formula, symmetry, theory, result
ordered W₀.₂₅Mo₀.₇₅As₂Te₂, #156, r2SCAN+rVV10, volume of the unit cell (20 atoms) 518.2 Å³
SrSnO2, Pmmn, r2SCAN+rVV10, unit cell volume (8 atoms) 164.1 Å³
LiMg₈Ag₇Sb₈, #119, LAK, conventional cell volume (48 atoms) 1139 Å³
Ta₆Si₅, #72, r²SCAN, volume of the conventional unit cell 680.7 Å³; number of atoms in the cell 44